Computed values

| crystal | space group | functional | first phononic band gap edge ratio from a machine-learned interatomic potential (upper/lower, 1 when there is no gap) | zero-point vibrational energy (ZPVE) from a machine-learning interatomic potential [meV atom⁻¹] | vibrational entropy at 298 K from a machine-learning potential [J/(mol K)] |
|---|---|---|---|---|---|
| LiZr$_{2}$RhIn$_{2}$ | P4/mmm, no. 123 | a learned potential, harmonic, on a structure that the potential relaxed and DFT didn't | 1.64 | 29.3 | 220.8 |